We ran PBE on Cs₂NiF₆ in Fm-3m and found that its computed E_g (direct) is 1.833 eV.
When GeSi₇ in R3m is calculated with PBEsol (remark: without LO-TO splitting), the ω_max(Γ) is 500 cm⁻¹.
When KInO in R3m is calculated with r2SCAN+rVV10, the total magnetic moment per atom is 0.00 Bohr magnetons per atom.
We ran WC on Mo₂N in P4₂/mnm (fixed Ti₂N cell) and found that its density of states N(E) averaged over approximately E_F ± 0.2 eV is 0.710 states/eV per atom.
When La₂ZnSi₃ in P6/mmm is calculated with r²SCAN, the crystallographic density D_x is 5.40 g/cm^3, the ΔE vs. competing phases is -4 meV per atom, the E_coh is 4.65 eV per atom and the DOS at E_F is 0.27 per eV per atom.
When GaSeBr in Pnma is calculated with r2SCAN+rVV10, the total magnetic moment per atom is 0.00 Bohr magnetons per atom.
When a sheet of BN in P-6m2 (3 layers) is calculated with LDA, the energy of cleavage is 0.16 J m⁻².
We ran the Wannier-Mott model (on r2SCAN's masses and permittivity) on Zn₄In₃N₅F₂ in I-4m2 and found that its a_exc (Wannier-Mott) is 47.0 Å and its excitonic binding energy E_B from the Mott–Wannier model is 0.023 eV.
We ran r²SCAN on MnZnSn in P4/nmm and found that its E_f is -0.04 eV per atom.
When antifluorite Na₂Te is calculated with PBEsol, the lowest zone-center optical phonon frequency (negative if imaginary) is 137.5 cm⁻¹, the mean clamped-ion dielectric constant is 4.374, the lattice thermal conductivity at 300 K, averaged over x, y and z is 3.450 W/(m·K), the isotopically pure lattice thermal conductivity κ_pure at 300 K, averaged over x, y and z is 3.482 W/(m·K), the static refractive index n(0) averaged over directions is 2.091 and the extraordinary minus ordinary refractive index is 0.000.
When RbKS in Pnma is calculated with the Bethe-Salpeter equation (on r2SCAN's bands), the BSE binding energy of the lowest singlet exciton is 0.443 eV, the first bright exciton energy above S_1 is 59 meV, the total oscillator strength per unit volume of the lowest-energy bright exciton is 0.85 per nm³ and the oscillator strength f of the lowest-energy bright exciton, maximized over light polarization is 2.6 per nm³.
When Mn₅RuO₈ in C2/m is calculated with r²SCAN, the crystallographic density D_x is 5.37 g/cm^3, the ΔE vs. competing phases is 62 meV per atom and the E_coh is 5.08 eV per atom.
When Ba₃BiO₃Br₃ in R3m is calculated with HSEsol, the computed VBM–CBM gap is 5.28 eV.
We ran PBEsol on RbN₃ in R-3m and found that its lowest zone-center optical phonon frequency (negative if imaginary) is 115.8 cm⁻¹, its mean clamped-ion dielectric constant is 2.237, its static refractive index n(0) averaged over directions is 1.496 and its extraordinary minus ordinary refractive index is 0.368.
When Rb₂Se in P-62m is calculated with r²SCAN, the electronic dielectric permittivity ε_el (r2SCAN meta-GGA) is 3.50.
When CsK₂As₇P₄ in P-1 is calculated with r2SCAN+rVV10, the total magnetic moment per atom is 0.00 Bohr magnetons per atom.